orthorhombic TiTaCo2Si2 (Amm2, orthorhombic) was studied in PET-OMat-S (machine-learned potential), where its minimum optical phonon frequency ω_min at the Γ point (imaginary modes negative) equals 104.7 cm⁻¹.
monoclinic Li2Mg5H12 (C2/m, monoclinic) was studied in hybrid DFT (HSE06), where its theoretical minimum direct band gap equals 3.27 eV and its theoretical Eg (with SOC) equals 2.87 eV.
Within r2SCAN+rVV10, triclinic C9H11Cu2N15 (P-1, triclinic) is found to have a nearest-neighbour bond length d(N–H) of 1.02 Å, a nearest-neighbour bond length d(C–H) of 1.07 Å, a first-neighbor distance r(N–N) of 1.14 Å, a nearest-neighbour bond length d(C–N) of 1.33 Å and a nearest-neighbour bond length d(Cu–N) of 1.95 Å.
monoclinic SrPt(SO4)2 (C2/m, monoclinic) was studied in hybrid DFT (HSE06), where its theoretical bandgap equals 3.83 eV.